Computed values

Sr$_4$Zn (I4/m, #87) by DFT-PBEsol => unit cell volume 417.5 Å³, number of atoms in the cell 10
Nb2CAs MAX phase (P63/mmc) by revPBE+D3 => unit cell volume 110.0 Å³, number of formula units Z 2
Cu$_6$TiWTe$_8$ (F$\bar{4}$3m, #216) by DFT-r2SCAN => cell volume V (64 atoms) 1670 Å³
NbMoMnB$_2$ (P4/mbm, #127) by DFT-r2SCAN => cell volume 223.4 Å³, number of atoms in the cell 20, volume per atom 11.17 Å³
ZrSiO$_4$ (F$\bar{4}$3m, #216) by DFT (LDA) => volume of the conventional unit cell 550.4 Å³, number of formula units Z 4, volume per atom 22.93 Å³
CaRu$_2$P$_2$ (I4/mmm, #139) by DFT-HSE06 => conventional cell volume (Z = 2) 158.8 Å³
NbTaC2 (R-3m) by DFT-r2SCAN => unit cell volume (hexagonal axes) 134.2 Å³, number of formula units Z 3, volume per atom 11.18 Å³
HfMoN$_2$ (P$\bar{6}$m2, #187) by PET-OMat-S (machine-learned potential) => unit cell volume (Z = 1) 50.49 Å³
2H-MoTe$_2$ (P6$_3$/mmc, #194) by rVV10 => volume of the unit cell (6 atoms) 160.6 Å³
Al$_4$GaP$_3$Se$_3$ (Pmm2, #25) by DFT-PBEsol => volume of the unit cell (Z = 1) 243.7 Å³, volume per atom 22.15 Å³
InF3 (R-3c) by SCAN => volume of the conventional unit cell (hexagonal axes, Z = 6) 347.5 Å³, volume per atom 14.48 Å³
Zn$_3$Ge$_3$P$_3$SbAs$_2$ (Cm, #8) by SG4 => unit-cell volume (24 atoms) 523.7 Å³
YbScBi$_4$O$_8$I$_2$ (I4/mmm, #139) by DFT-r2SCAN => unit cell volume 581.9 Å³, number of atoms in the cell 32, volume per atom 18.19 Å³
4H-Si by GFN1-xTB (tight binding) => cell volume V (8 atoms) 176.0 Å³
B27 FeB by DFT-PBEsol => cell volume (8 atoms) 62.46 Å³
Zr$_3$W$_3$C$_5$ (Cm, #8) by DFT-r2SCAN => unit cell volume (22 atoms) 276.2 Å³